Pt2Sn2Se7S, 2D sheet by HSEsol (remark: doubtful: it includes the strain energy of another functional's geometry) → ΔE_mix vs. isostructural 2D SnPtS4 and 2D SnPtSe4 6.847 meV/atom